With r²SCAN, we obtain for B2 ScCd (Pm-3m) a conventional cell volume (2 atoms) of 43.79 Å³ and a volume per atom of 21.89 Å³.
Calculations on Ca2NiN2 (C2/m, monoclinic) with r²SCAN+rVV10 yield a conventional cell volume (20 atoms) of 296.8 Å³.
With r²SCAN, we obtain for InCd3 (Pm-3m) a conventional cell volume (Z = 1) of 90.67 Å³.
Calculations on Al2GaP3 (C2/m, monoclinic) with PBEsol yield a conventional cell volume of 194.2 Å³, a number of formula units Z of 2 and a volume per atom of 16.18 Å³.
Calculations on GeZrSi2O8 (I-4m2, tetragonal) with MACE-MPA-0 (machine-learned potential) yield a conventional cell volume (24 atoms) of 251.2 Å³.
With HSE06, we obtain for WCr2PtC (P4/mmm) a conventional cell volume of 64.38 Å³ and a number of atoms in the cell of 5.
Calculations on ScReGe2 (Pbam, orthorhombic) with r²SCAN yield a conventional cell volume (Z = 12) of 796.3 Å³.
Calculations on Sr2CaMoO6 (Fm-3m, cubic) with PBE yield a conventional cell volume (40 atoms) of 576.9 Å³.
With r²SCAN, we obtain for Ag2O (P42/mnm, tetragonal) a conventional cell volume of 94.68 Å³ and a number of formula units Z of 2.
With r²SCAN, we obtain for CuMn2S4 (Fd-3m) a conventional cell volume of 968.2 Å³ and a number of formula units Z of 8.
Calculations on Nb2O5 (Pmmn, orthorhombic) with r²SCAN+rVV10 yield a conventional cell volume of 195.0 Å³ and a number of formula units Z of 2.
Calculations on CdTeO4 (Pmn21, orthorhombic) with PBEsol yield a conventional cell volume of 176.0 Å³ and a number of atoms in the cell of 12.
With PBE+U, we obtain for SbFeO2F2 (C2/c) a conventional cell volume of 334.1 Å³ and a number of atoms in the cell of 24.
Calculations on AcLaTl2Se3S (Pm) with r²SCAN yield a conventional cell volume (8 atoms) of 262.6 Å³.
Calculations on Ag2ZnSiS2Te2 (C2, monoclinic) with r²SCAN yield a conventional cell volume (16 atoms) of 397.1 Å³.
With r²SCAN, we obtain for TiMo2In (P4/nmm) a conventional cell volume (8 atoms) of 136.3 Å³.
Calculations on MnSe (P-3m1, trigonal) with r²SCAN+rVV10 yield a conventional cell volume of 96.92 Å³, a number of formula units Z of 2 and a volume per atom of 24.23 Å³.
Calculations on cubic BaSnO3 (Pm-3m) with PBEsol yield a conventional cell volume (Z = 1) of 70.51 Å³.
Calculations on Mg4Te3Se (Pmm2, orthorhombic) with r²SCAN+rVV10 yield a conventional cell volume of 251.1 Å³, a number of formula units Z of 1 and a volume per atom of 31.39 Å³.
With r²SCAN, we obtain for ordered AgNbSe2.5S0.5 (Amm2, orthorhombic) a conventional cell volume of 414.6 Å³ and a number of atoms in the cell of 20.
With r²SCAN, we obtain for LiEu2NiN2 (Pmmm, orthorhombic) a conventional cell volume (Z = 1) of 96.36 Å³ and a volume per atom of 16.06 Å³.
Calculations on MoOBr2 (Immm, orthorhombic) with r²SCAN+U+rVV10 yield a conventional cell volume of 181.3 Å³, a number of atoms in the cell of 8 and a volume per atom of 22.66 Å³.
With r²SCAN+rVV10, we obtain for Ti2SnSe6 (C2/m, monoclinic) a conventional cell volume (18 atoms) of 438.0 Å³ and a volume per atom of 24.34 Å³.
With PET-MAD-S 1.6 (machine-learned potential), we obtain for Zn3Al3Sb2AsSe3 (Cm, monoclinic) a conventional cell volume of 602.1 Å³, a number of atoms in the cell of 24 and a volume per atom of 25.09 Å³.